## serpentine Ni3Ge2O5(OH)4 (space group P31m)
r2SCAN+U+rVV10 results
interlayer sliding barrier: 4.65 meV/Å²

## Zr4AlGe (space group I422)
anisotropic Eliashberg theory in r2SCAN results
anisotropic Migdal–Eliashberg critical temperature T_c (r²SCAN, SOC-corrected where applicable): 0.4 K

## LaAgOSe (space group P4/nmm), +2% uniaxial strain along [001]
GGA-PBEsol results
lowest q = 0 optical phonon frequency ν_opt (minus sign if imaginary): 43.07 cm^-1

## ordered BaTe0.25Se0.75 (space group Pmmm)
r2SCAN+rVV10 results
elastic tensor component C11: 66.4 GPa
elastic tensor component C12: 11.9 GPa
elastic tensor component C13: 36.4 GPa
elastic tensor component C22: 89.7 GPa
elastic tensor component C23: 11.9 GPa
elastic tensor component C33: 66.4 GPa

## LaMg4Ni2 (space group P42/mnm)
r²SCAN results
hyperbolic spectral bandwidth Δ(ħω): 0.00 eV
avg. Im ε_inter for λ from 800 to 2500 nm: 51

## N in place of Si at the interface of C49-TiSi2(021) on Si(110), 1.19×10¹⁴ per cm²
r²SCAN results
remark: another sort of site lies lower; the contact is strongly strained; a lone dopant may differ; an idealized interface; this method failed its lab check
E(interstitial at interface) − E(main interface site): -0.83 eV
interstitial impurity energy in bulk C49-TiSi2 relative to the main interface site: 1.52 eV
ΔE(X_Si, bulk C49-TiSi2), referenced to the main interface site: 1.94 eV

## ScIrGa2 (space group Cmcm)
r²SCAN results
Ga quadrupolar coupling constant C_Q (absolute value): 20.6 MHz
highest-frequency Ga NQR line: 10.3 MHz

## HfCuIn (space group P63mc)
r²SCAN results
principal component of the electric field gradient at the hafnium site: -19.2 ×10²¹ V/m²
Hf quadrupolar asymmetry parameter η_Q: 0.00
Hf quadrupolar coupling constant C_Q (absolute value): 1567 MHz
highest-frequency Hf NQR line: 336 MHz
principal component of the electric field gradient at the copper site: -0.13 ×10²¹ V/m²
Cu quadrupolar asymmetry parameter η_Q: 0.00